First-principles data

r2SCAN+D4 gives borane-ammonia complex (Cmc21) a conventional cell volume of 241.0 Å³ and a number of atoms in the cell of 32.
r2SCAN+rVV10 gives Cu4ZrIn (F-43m) a conventional cell volume of 345.0 Å³, a number of formula units Z of 4 and a volume per atom of 14.38 Å³.
PBEsol predicts that vanadium monophosphide (P63/mmc) has a conventional cell volume of 106.6 Å³ and a number of atoms in the cell of 8.
MACE-MPA-0+D3(BJ) (machine-learned potential) gives Se8S (P1) (remark: doubtful: it relaxed to a cell whose proportions differ from the given one's by over 8%) a conventional cell volume (9 atoms) of 255.8 Å³.
MACE-MPA-0 (machine-learned potential) predicts that titania-II has a conventional cell volume (Z = 4) of 126.9 Å³ and a volume per atom of 10.57 Å³.
MACE-MPA-0 (machine-learned potential) predicts that SnNbPb2O6 (P4/mmm) has a conventional cell volume of 140.3 Å³ and a number of atoms in the cell of 10.
BLYP+D3 predicts that Al2GaP2As (I-4m2) has a conventional cell volume of 266.2 Å³ and a number of atoms in the cell of 12.
r2SCAN+rVV10 predicts that PSCl2F (Pnma) has a conventional cell volume (Z = 4) of 492.2 Å³.